Calculated properties

Task: estimate the r2SCAN result for PtCaSi [P213].
Answer: abs. cross section per particle volume (small sphere in water, 400–700 nm) 17 μm²/μm³ and abs. cross section per particle volume (small sphere in water, 700–1350 nm) 5.5 μm²/μm³

Q: What does r2SCAN give for PdCa2H6 [I4/mmm]?
A: The (ρλ)_max (worst transport axis) is 804 ×10⁻¹⁶ Ω m².